Simulation summary

- PtTe2–monolayer BiOI interface: r2SCAN+rVV10 with HSE06 band edges (remark: this method failed a lab check: a barrier's change between two contacts, against spectra) hole Schottky barrier 2.287 eV
- trigonal Ta2C(10-10)/orthorhombic BiNbO4(110) stack: r2SCAN+rVV10 with HSE06 band edges (remark: this method failed a lab check: a barrier's change between two metals on one substrate) hole Schottky barrier 3.54 eV
- Ti3Al electrode on ZrO2: r2SCAN with HSE06 band edges (remark: a learned potential made the glass; doubtful) hole Schottky barrier 4.17 eV
- orthorhombic IrGe(011)/cubic PbSe(110) stack: r2SCAN+rVV10 with HSE06 band edges (remark: this method failed a lab check: a barrier's change between two metals on one substrate) hole Schottky barrier 0.446 eV